Formula; Space group; Method; Result
WZrS4; P-6m2; vdW-DF-cx; "unit cell volume 116.2 Å³; number of atoms in the cell 6"
PbMgS2; C2/m; DFT (PBEsol); unit cell volume (24 atoms) 518.0 Å³